Computed values

Task: estimate the PBE+D3 result for dwornikite (NiSO4·H2O) (remark: D3 may have made this false).
Answer: Ni spin moment 1.59 μB